When interstitial Ca in La9Ni5O19 (space group Fmm2) is calculated with r2SCAN+U, the partial atomic volume of a single added Ca atom is 14.9 Å3 and the Ca-induced change in net cell magnetic moment (one atom added) is 0.06 μB.